Simulation summary

Compound	Space group	Theory	Calculated fundamental gap including spin–orbit effects [eV]
trigonal CaEuAu₂Sb₂	P3m1	r2SCAN+rVV10	0.00